r2SCAN+rVV10 gives BaTeSe [#5] a formation energy of -1.5 eV/atom. DFT (LDA) gives Pb4SnSTe4 [#8] (remark: doubtful: it includes the strain energy of another functional's geometry) a formation energy of -0.4 eV/atom. DFT-r2SCAN predicts that ZrTi5Zn4 [#123] has a formation energy of -0.2 eV/atom. DFT-r2SCAN predicts that CuTcO4 [#63] has a formation energy of -1.3 eV/atom. DFT (LDA) predicts that Co4Pt2Cu3Ni3 [#25] ((1,1) superlattice) (remark: doubtful: it includes the strain energy of another functional's geometry) has a formation energy of 0.1 eV/atom. DFT-r2SCAN gives MnAg3Zn4 [#123] a formation energy of 0.0 eV/atom. WC gives T-yttrium orthoniobate (remark: doubtful: it includes the strain energy of another functional's geometry) a formation energy of -3.3 eV/atom. DFT (LDA) predicts that Hf3SnS7Se [#156] (remark: doubtful: it includes the strain energy of another functional's geometry) has a formation energy of -1.4 eV/atom. PET-MAD-S 1.6 (machine-learned potential) gives PbMgSeTe [#10] a formation energy of -0.8 eV/atom. B3LYP predicts that cubic mercury difluoride has a formation energy of -1.5 eV/atom. When HgF2 (Fm-3m) is measured, the formation enthalpy is -405 kJ/mol (298 K). DFT-PBEsol gives URe2 [#227] a formation energy of 0.2 eV/atom. revPBE gives cobalt thiophosphate (CoPS3) [#12] (remark: it relaxed far from the starting structure) a formation energy of -0.2 eV/atom. vdW-DF2 gives CaAuZn3 [#107] a formation energy of -0.5 eV/atom. r2SCAN+rVV10 gives Tl5Ag3(P2S6)2 [#15] a formation energy of -0.4 eV/atom. r2SCAN+U gives Ag8Mn7HfF48 [#2] a formation energy of -2.2 eV/atom. r2SCAN+rVV10 gives Cs3LiSc2Cl9 [#164] a formation energy of -2.4 eV/atom.